cubic Laves phase LuCo2 by PBEsol => unit cell volume 335.5 Å³, number of formula units Z 8, volume per atom 13.98 Å³
ordered Hf0.6Zr0.4N (R-3m, no. 166) by PBE => unit cell volume (hexagonal axes) 355.5 Å³, number of atoms in the cell 30, volume per atom 11.85 Å³
Mg2Cd3ZnO6 (C2, no. 5) by PBEsol0 => unit cell volume (24 atoms) 397.2 Å³
K2Li3CuS3 (Imm2, no. 44) by r2SCAN => unit cell volume 339.3 Å³, number of formula units Z 2
Ta8Nb2Pt (C2/m, no. 12) by PET-OMat-S (machine-learned potential) => unit cell volume (Z = 2) 395.2 Å³
Zr3MoC4 (I4/mmm) by PBEsol => unit cell volume (16 atoms) 191.2 Å³, volume per atom 11.95 Å³
V6B14O25NI (R3, no. 146) by r2SCAN+U => unit cell volume (hexagonal axes, Z = 3) 1375 Å³, volume per atom 9.750 Å³
PtPdSi2 (Pmc2_1, no. 26) by PBE => unit cell volume (8 atoms) 121.7 Å³
RaAlO6I (P312) by r2SCAN+D4 => unit cell volume 133.4 Å³, number of formula units Z 1, volume per atom 14.82 Å³
NdMg2La (Fm-3m) by PBEsol (remark: not the ground state) => unit cell volume 469.5 Å³, number of atoms in the cell 16, volume per atom 29.34 Å³
KNaPo (Pnma, no. 62) by r2SCAN+rVV10 => unit cell volume 426.6 Å³, number of atoms in the cell 12
InGaAl3N5 (Imm2) by PET-OMat-S (machine-learned potential) => unit cell volume 236.5 Å³, number of atoms in the cell 20
VPd (P2/m) by r2SCAN+rVV10 => unit cell volume (Z = 1) 27.48 Å³
YbCu2Si2 (I4/mmm, no. 139) by r2SCAN => unit cell volume (10 atoms) 155.0 Å³, volume per atom 15.50 Å³
ordered TaW0.8Mo0.2 (P4/mmm, no. 123) by r2SCAN => unit cell volume 167.7 Å³, number of atoms in the cell 10
C2H8N8O6Sr (C2/c, no. 15) by r2SCAN+rVV10 => unit cell volume (100 atoms) 980.0 Å³
BiAsS4 (I-4) by SCAN+rVV10 (remark: doubtful: it relaxed to a cell whose proportions differ from the given one's by over 8%) => unit cell volume (12 atoms) 315.2 Å³
Pd6CuAg (P4/mmm, no. 123) by r2SCAN => unit cell volume (Z = 1) 118.2 Å³
Sc6Ni15Si7 (R3m) by r2SCAN => unit cell volume (hexagonal axes) 1095 Å³, number of atoms in the cell 84, volume per atom 13.03 Å³
LaScPb (I4/mmm) by r2SCAN => unit cell volume (Z = 4) 364.3 Å³
Mg2AsBr (R3m, no. 160) by PBE => unit cell volume (hexagonal axes, 12 atoms) 358.6 Å³, volume per atom 29.88 Å³
InAl3Ga2N6 (Cm) by MACE-MPA-0 (machine-learned potential) => unit cell volume (24 atoms) 283.3 Å³
SnGeO4 (Cmmm, no. 65) by r2SCANh => unit cell volume 126.6 Å³, number of formula units Z 2
V6SeS11 (Pm, no. 6) by r2SCAN+rVV10 => unit cell volume 322.0 Å³, number of atoms in the cell 18, volume per atom 17.89 Å³
TiAl3-type Pd3In by r2SCAN => unit cell volume 127.9 Å³, number of formula units Z 2
TiNb3C2P2 (P3m1) by r2SCAN+rVV10+SOC => unit cell volume 106.4 Å³, number of atoms in the cell 8
Cu2ZnGeTe2S2 (C2, no. 5) by r2SCAN => unit cell volume (16 atoms) 359.8 Å³, volume per atom 22.49 Å³
TiAg (P4/nmm, no. 129) by r2SCAN => unit cell volume 68.52 Å³, number of atoms in the cell 4
MgH2 (P4/nmm, no. 129) by r2SCAN => unit cell volume (6 atoms) 50.82 Å³
Ta3TiMo2Pt2 (I4mm, no. 107) by HSE06 => unit cell volume 261.4 Å³, number of formula units Z 2, volume per atom 16.34 Å³
NbCu (P4/nmm, no. 129) by MS-B86bl => unit cell volume 60.31 Å³, number of atoms in the cell 4, volume per atom 15.08 Å³
Ta3W (Cmmm, no. 65) by r2SCAN => unit cell volume 139.4 Å³, number of atoms in the cell 8, volume per atom 17.42 Å³